Computed values

* Pd4Pt2Sn (C2/m): r²SCAN electronic DOS at the Fermi energy 0.61 per eV per atom
* hexagonal SnFe$_3$Ta$_2$ (P6$_3$/mmc, no. 194): r²SCAN electronic DOS at the Fermi energy 0.71 per eV per atom